Computed values

| formula | symmetry | functional | result |
|---|---|---|---|
| copper silver iodide Cu₃AgI₄ | No. 215 | GFN1-xTB (tight binding) | conventional cell volume 249.0 Å³; number of atoms in the cell 8; volume per atom 31.12 Å³ |
| vanadium boride V₃B₂ | No. 127 | DFT (PBE) | unit cell volume 98.80 Å³; number of formula units Z 2 |
| copper selenide Cu₃Se₂ | No. 155 | MACE-MPA-0 (machine-learned potential) | unit cell volume (hexagonal axes) 261.7 Å³; number of formula units Z 3; volume per atom 17.44 Å³ |
| Ca-Rh-Ga compound CaRhGa₄ | No. 51 | r2SCAN meta-GGA | conventional cell volume 216.7 Å³; number of atoms in the cell 12 |